First-principles data

At the DFT-PBEsol level, hexagonal MoZrN2 (space group P-6m2) shows an incompressibility of 304 GPa.
At the DFT-PBE level, orthorhombic GaAu2La (space group Cmcm) shows an incompressibility of 86 GPa.